Calculated properties

- LaYCu₂O₂Se₂ (Pmma): DFT-HSE06 volume of the unit cell (Z = 2) 279.0 Å³, volume per atom 17.44 Å³
- NbAs (niobium arsenide) (I4₁md): SevenNet-0 (machine-learned potential) volume of the unit cell 143.9 Å³, number of formula units Z 4
- HfSiO4 (Cmmm): rev-vdW-DF2 volume of the unit cell 122.0 Å³, number of atoms in the cell 12
- Rb₅Ag₄₂ (P3̄): r²SCAN+rVV10 volume of the unit cell 1148 Å³, number of atoms in the cell 47
- TiAg₂ (Cmmm): PET-OMat-S (machine-learned potential) volume of the unit cell (Z = 4) 212.0 Å³
- Sb₂SeBr₄ (P1): r²SCAN+rVV10 volume of the unit cell (14 atoms) 447.2 Å³
- NiZn (Cmcm): DFT-r2SCAN volume of the unit cell (Z = 4) 95.12 Å³
- KNd(CO₃)₂ (Pmn2₁): PBE0 volume of the unit cell 548.0 Å³, number of formula units Z 4, volume per atom 13.70 Å³
- Li6Ba10W5O28 (I-4): DFT-HSE06 volume of the unit cell (98 atoms) 1418 Å³
- Sc₂W₅O₂ (I4/mmm): r²SCAN+rVV10 volume of the unit cell 248.0 Å³, number of atoms in the cell 18
- Ba₂₄Pt₃ZrTi₂₀O₇₂ (P3m1): DFT-r2SCAN volume of the unit cell 1610 Å³, number of formula units Z 1
- YPd3Au2 (Cmmm): DFT-r2SCAN volume of the unit cell 224.2 Å³, number of atoms in the cell 12
- RbAu₂Br₆Cl (Cc): r²SCAN+rVV10 volume of the unit cell (40 atoms) 1232 Å³
- In₂AlP₂As (P3m1): PET-MAD-S 1.6 (machine-learned potential) volume of the unit cell 148.6 Å³, number of formula units Z 1
- Li12(PO2S2)(PO4)3 (Cm): r²SCAN+rVV10 volume of the unit cell 677.8 Å³, number of atoms in the cell 64, volume per atom 10.59 Å³
- Mg₂SnSiAs₄ (C2): MACE-MPA-0 (machine-learned potential) volume of the unit cell 835.6 Å³, number of formula units Z 4
- Sr₃Pt₂P₄ (C2/m): DFT-r2SCAN volume of the unit cell (Z = 2) 387.9 Å³
- Nb₂Se (P4/nmm): HSE06+D3(BJ) volume of the unit cell 103.3 Å³, number of formula units Z 2, volume per atom 17.21 Å³
- Rb₂SiF₆ (rubidium fluorosilicate) (Fm3̄m): DFT-r2SCAN volume of the unit cell (Z = 4) 594.0 Å³
- In₄Pd₄BiSb₃ (P4̄3m): DFT-r2SCAN volume of the unit cell 276.7 Å³, number of atoms in the cell 12
- Nb₂V₃Al (R3̄m): r²SCAN+SOC volume of the unit cell (hexagonal axes) 273.8 Å³, number of formula units Z 3
- Cd₄SnSiO₈ (C2/m): DFT-PBEsol volume of the unit cell 363.2 Å³, number of formula units Z 2, volume per atom 12.97 Å³
- Rb₂Ag₂SiTe₄ (Ccce): r²SCAN+rVV10 volume of the unit cell (36 atoms) 1173 Å³, volume per atom 32.58 Å³
- LaCu₂Au₄ (P2₁2₁2₁): DFT-r2SCAN volume of the unit cell (Z = 4) 515.8 Å³, volume per atom 18.42 Å³
- LaCoPoO₆ (P312): optB88-vdW volume of the unit cell 126.5 Å³, number of atoms in the cell 9
- Nb₄CN₃ (Pm3̄m): DFT-PBE volume of the unit cell (Z = 1) 88.14 Å³, volume per atom 11.02 Å³
- InGa₃As₄ (P3m1): vdW-DF3-opt1 volume of the unit cell 194.5 Å³, number of atoms in the cell 8
- Ba7Ti32TeO72 (Amm2): DFT-r2SCAN volume of the unit cell (Z = 2) 2796 Å³
- Hf₂IrCu (Fm3̄m): DFT-r2SCAN volume of the unit cell (Z = 4) 273.9 Å³
- MgGa₂Te₂Se₂ (C2): DFT-HSE06 volume of the unit cell (14 atoms) 409.1 Å³
- Ca₄SnP (P4/mmm): DFT-PBEsol volume of the unit cell 180.0 Å³, number of atoms in the cell 6
- InBNP (R3m): SevenNet-l3i5+D3(BJ) (machine-learned potential) volume of the unit cell (hexagonal axes) 167.5 Å³, number of formula units Z 3